Calculated properties

- Cu3FeSe2S2 [Cmm2]: optB88-vdW cell volume V (16 atoms) 318.1 Å³
- hexagonal cadmium(II) sulfide (CdS) [#186]: LDA cell volume V (Z = 6) 289.1 Å³
- orthorhombic Ga<sub>4</sub>PSb<sub>3</sub> [#38]: PBEsol cell volume V 420.9 Å³, number of formula units Z 2
- tetragonal Na<sub>2</sub>Nb<sub>2</sub>O<sub>5</sub>Cl<sub>2</sub> [#139]: r2SCAN cell volume V (22 atoms) 350.2 Å³, volume per atom 15.92 Å³
- AgInTe2 [I-42d]: r2SCAN cell volume V 544.9 Å³, number of atoms in the cell 16
- Mg4CoRh3Si2 [Amm2]: MACE-MPA-0 (machine-learned potential) cell volume V 312.3 Å³, number of formula units Z 2, volume per atom 15.62 Å³
- hexagonal germanium oxide: PBE cell volume V (Z = 3) 129.6 Å³, volume per atom 14.40 Å³
- tetragonal Ca<sub>2</sub>LaAg<sub>2</sub> [#127]: r2SCAN cell volume V 294.2 Å³, number of formula units Z 2
- triclinic C<sub>20</sub>H<sub>17</sub>ClN<sub>2</sub>O<sub>4</sub> [#1]: r²SCAN+rVV10 cell volume V 418.9 Å³, number of formula units Z 1
- Sr3Ca3SeTeS4 [C2, #5]: BEEF-vdW cell volume V (Z = 4) 1354 Å³
- monoclinic Ce<sub>3</sub>ZrO<sub>8</sub> [#15]: SevenNet-0+D3(BJ) (machine-learned potential) cell volume V (Z = 4) 618.9 Å³
- hexagonal Cu<sub>3</sub>Sn [#194]: PET-OMat-S (machine-learned potential) cell volume V (Z = 2) 116.0 Å³
- monoclinic manganese(III) oxyhydroxide (MnO(OH)) [#8]: LDA cell volume V 68.08 Å³, number of formula units Z 2
- GeSi3C3Sn [Amm2]: r²SCAN+SOC cell volume V (Z = 2) 224.2 Å³
- theta-aluminium oxide: rigid-ion Morse (force field) cell volume V (Z = 4) 178.7 Å³
- HgPtF6 (mercury platinum fluoride) [R-3m]: SevenNet-0 (machine-learned potential) (remark: doubtful: it relaxed to a cell whose proportions differ from the given one's by over 8%) cell volume V (hexagonal axes) 427.2 Å³, number of formula units Z 3